Within r²SCAN, CuScSi₂ in Cmcm, no. 63 is found to have an energy above hull of 74 meV/atom, a cohesive energy of 4.80 eV/atom, a states at Fermi level of 0.22 per eV per atom, an unenhanced Sommerfeld coefficient of 2.04 mJ/(mol K²) and a density of 4.44 g/cm³.

Y4Ru3 in I-43m was studied in r²SCAN, where its energy above hull equals 1 meV/atom, its cohesive energy equals 5.38 eV/atom, its states at Fermi level equals 0.48 per eV per atom, its unenhanced Sommerfeld coefficient equals 7.91 mJ/(mol K²) and its density equals 7.18 g/cm³.

Al₄RhRu₃ in P4/mmm, no. 123 was studied in r²SCAN, where its energy above hull equals 9 meV/atom, its cohesive energy equals 5.68 eV/atom, its states at Fermi level equals 0.64 per eV per atom, its unenhanced Sommerfeld coefficient equals 12.08 mJ/(mol K²) and its density equals 8.06 g/cm³.

Within r²SCAN, Cu2ZnSiTe2S2 in Fmm2 is found to have a vibrational entropy (50 K) of 36.8 J/(mol K), a vibrational entropy (100 K) of 100.8 J/(mol K), a vibrational entropy (200 K) of 202.4 J/(mol K), a vibrational entropy (298 K) of 272.8 J/(mol K), a vibrational entropy (600 K) of 406.4 J/(mol K) and a vibrational entropy (1000 K) of 506.4 J/(mol K).